formula	symmetry	system	experiment	functional	remark	result
c-trizirconium tetranitride	-	-	-	r²SCAN	-	mean phonon frequency (Zr) 212 cm-1; mean phonon frequency (N) 491 cm-1
NiFe<sub>3</sub>	Immm	-	-	r²SCAN	-	field gradient Vzz (Ni) 0.81 ×10²¹ V/m²; field gradient's asymmetry (Ni) 0.64; quadrupole coupling size (Ni) 3.16 MHz; highest NQR line (Ni) 1.69 MHz
Cmcm Sr3Sn2O7(100) on P42/nmc ZrO2(001)	-	-	-	r2SCAN+rVV10	-	work of separation 1.01 J/m²; shortest distance across 2.05 Å; interface dipole -2.88 eV
GaNi<sub>2</sub>Zr<sub>2</sub>Sb	I-42d	-	-	r²SCAN	-	computed band gap 0.71 eV
t-lanthanum orthoniobate	-	vacancy on the La sublattice (V<sub>La</sub>), optimal growth conditions for forming the defect	-	r2SCAN with HSE06 band edges	further charges may be stable	formation energy with Fermi level at valence band top (charge +3) 3.93 eV; formation energy with Fermi level at valence band top (charge +2) 4.17 eV; formation energy with Fermi level at valence band top (charge +1) 4.87 eV; formation energy with Fermi level at valence band top (charge -1) 7.71 eV; formation energy with Fermi level at valence band top (charge -2) 9.06 eV; formation energy with Fermi level at valence band top (charge -3) 10.56 eV
Mo<sub>2</sub>Cs<sub>3</sub>Cl<sub>9</sub>	P6<sub>3</sub>/mmc	-	-	r2SCAN+U+rVV10	-	electron effective mass 4.60 m_e
(10-12)-oriented Zn<sub>4</sub>AuZr surface	P6/mmm	top layer 2 Zn, then ZrAu	-	r²SCAN	-	surface energy 1.28 J/m2
Ag<sub>2</sub>AuMg<sub>4</sub>	R-3m	-	-	SevenNet-0 (machine-learned potential)	-	lowest optical phonon at the zone centre (negative if imaginary) 54.73 cm⁻¹
Al<sub>3</sub>Rh<sub>2</sub>	I4/mmm	-	-	r²SCAN	-	formation energy -0.93 eV/atom
joséite-B (Bi<sub>4</sub>Te<sub>2</sub>S)	-	-	density 8.3 g/cm³ (joseite B, natural mineral)	rev-vdW-DF2	-	density 8.15 g/cm³; energy above competing phases 6 meV/atom; states at Fermi level 0.03 per eV per atom
Cs<sub>2</sub>SiP<sub>2</sub>	Ibam	CB electrons	-	HSE06 with spin–orbit coupling	-	Seebeck coefficient at 900 K (doping 1e+18 per cm³) -736 μV/K; Seebeck coefficient at 900 K (doping 1e+19 per cm³) -538 μV/K; Seebeck coefficient at 900 K (doping 1e+20 per cm³) -340 μV/K; Seebeck coefficient at 900 K (doping 1e+21 per cm³) -151 μV/K
SnAuTb	P6<sub>3</sub>mc	p-type carriers	-	HSE06	-	highest power factor over relaxation time (300 K) 0.65 ×10¹⁰ W/(m K² s); highest power factor over relaxation time (600 K) 1.7 ×10¹⁰ W/(m K² s); highest power factor over relaxation time (900 K) 3.8 ×10¹⁰ W/(m K² s)